Calculated properties

| compound | space group | theory | remark | result |
|---|---|---|---|---|
| NbMoF8 | Cmmm | r2SCAN+U+rVV10 | - | conventional cell volume (20 atoms) 249.0 Å³; volume per atom 12.45 Å³ |
| LaAlF6 | R-3m | HSEsol | - | unit cell volume (hexagonal axes) 269.3 Å³; number of formula units Z 3 |
| AlTiTaN4 | P4_122 | r2SCAN | - | unit cell volume 306.3 Å³; number of formula units Z 4 |
| FeNiO2 | Fd-3m | PBE | not the ground state | cell volume V (Z = 16) 625.9 Å³; volume per atom 9.779 Å³ |
| Ba2Bi2O2S3 | C2/m | r2SCAN | - | volume of the unit cell 449.8 Å³; number of formula units Z 2 |
| Ti4Mo5 | Fmmm | PET-OMat-S (machine-learned potential) | - | volume of the unit cell 578.0 Å³; number of atoms in the cell 36 |
| Pb4Sn2Ta2O13 | Imm2 | SevenNet-l3i5 (machine-learned potential) | - | unit cell volume (42 atoms) 621.7 Å³ |
| SeO2 | P1 | MACE-MPA-0+D3(BJ) (machine-learned potential) | - | volume of the unit cell (6 atoms) 97.00 Å³ |